First-principles data

Q: What does r2SCAN give for ZrCo3Si2 (P6/mmm)?
A: The plasma energy ħω_p is 4.64 eV, the Fermi-surface rms average of vF is 4.91 ×10⁵ m/s, the ρ0 × λ is 11.5 ×10⁻¹⁶ Ω m², the smallest principal plasma frequency is 2.90 eV, the highest plasma frequency ωp in any direction is 6.91 eV and the ρ0λ along the best axis is 5.54 ×10⁻¹⁶ Ω m².

Q: What does r2SCAN give for Zr6MnAu2 (P-62m)?
A: The ⟨q_Bader⟩(Zr) is 1.03 e, the ⟨q_Bader⟩(Mn) is -1.94 e and the ⟨q_Bader⟩(Au) is -2.12 e.

Q: What does r2SCAN give for Pb2MgSnTe4 (P4mm)?
A: The density is 6.841 g/cc, the average distance from each atom to its closest neighbor is 3.058 Å, the unit cell dimension a is 4.524 Å, the cell length c is 12.66 Å and the mean Mg-site bond distance (CN = 6) is 3.121 Å.

Q: What does dielectric-dependent PBE0 give for the amorphous Dy0.9Zr0.1O1.55/InSb interface (remark: a learned potential made the glass; this method failed its lab check; 4f levels left out)?
A: The calculated insulator band gap is 5.340 eV.